DFT results

Calculations on a dilute solid solution of cobalt in MAX-phase V2GaC with DFT (r2SCAN) (remark: it replaces Ga) yield a heat of solution at saturation of 0.52 eV, a change of volume of -2.1 Å³ per solute atom and a solute moment of 1.9 μB.
Calculations on amorphous 41.8Al2O3·36.9SiO2·21.3ZrO2 with r²SCAN with HSE06's shift (remark: a learned potential made the glass) yield a computed Tauc gap of 5.515 eV and a refractive index at 633 nm of 1.724.
With DFT (r2SCAN), we obtain for a (001) slab of Sc6As2S [C2/m] (Sc-terminated, with S beneath) a work function of 3.0 eV.
With DFT (r2SCAN), we obtain for Sr2Cu4ZnSi3 [P-4m2] a permittivity at 633 nm (ε1) of -6.7 and a permittivity at 633 nm (ε2) of 12.
Calculations on CoSi [C2/m] with DFT (r2SCAN) yield a plasma frequency of 2.15 eV, a rms Fermi velocity of 2.20 ×10⁵ m/s, a resistivity times mean free path of 33.1 ×10⁻¹⁶ Ω m², a lowest plasma frequency of 1.58 eV, a highest plasma frequency of 2.81 eV and a resistivity times mean free path along best axis of 22.5 ×10⁻¹⁶ Ω m².
With DFT (r2SCAN), we obtain for Y3Si5 on Si(111), with segregated H an interface energy of 0.05 J/m².
Calculations on SrMg(110) [Pm-3m] covered by Mo5Si3(110) [I4/mcm] with r²SCAN+rVV10 yield a work of separation of 2.28 J/m², a shortest distance across of 2.82 Å and a contact potential of 1.64 eV.
With r²SCAN+U+rVV10, we obtain for RbCo2CrCl8 [R-3] a mean electron effective mass of 26.00 m_e.